DFT results

1. Mg3Cd2O4(OH)2 (space group P-3m1): r2SCAN+rVV10 energy above the convex hull 45 meV per atom, E_coh 4.32 eV per atom, ρ 5.07 g/cc